Computed values

r2SCAN gives the (211) surface of InS [I4/mmm] (ending in S over In) a surface energy per unit area of 0.3 J/m2. r²SCAN+rVV10 predicts that Sr2CdBiAs (010) [#36] has a surface energy per unit area of 0.7 J/m2. r²SCAN+rVV10 gives Zn2SnSiN4 (010) [#7] a surface energy per unit area of 2.1 J/m2. r2SCAN predicts that rock-salt magnesium sulfide (110) (terminated by MgS over MgS) has a surface energy per unit area of 1.0 J/m2. r2SCAN predicts that pyroxene-type BiGaO3 (001) has a surface energy per unit area of 0.7 J/m2. r2SCAN predicts that the (001) surface of Na3SnGe2P3 [Cm] (remark: may be polar) has a surface energy per unit area of 0.8 J/m2. r2SCAN gives NaInGe2O6 pyroxene (11-1) (terminated by NaO over Ge) a surface energy per unit area of 0.9 J/m2. PBEsol predicts that the (331) surface of Ca2InGa [Fm-3m] has a surface energy per unit area of 0.8 J/m2. r2SCAN gives potassium monofluorophosphate (001) [#62] (terminated by O (out of OF) over F (out of OF), K, P, 2 O, K, K, 2 O, P, K, OF, OF and K) a surface energy per unit area of 0.4 J/m2. r2SCAN predicts that the (0001) surface of Hf5CN4 [R-3m] (ending in half a plane of Hf over N, Hf, N and Hf) has a surface energy per unit area of 2.8 J/m2. r2SCAN predicts that Ba(OCN)I (111) [#62] has a surface energy per unit area of 0.3 J/m2. r2SCAN gives NdNiAl4Ge2 (10-14) [#166] (no spin) a surface energy per unit area of 1.0 J/m2.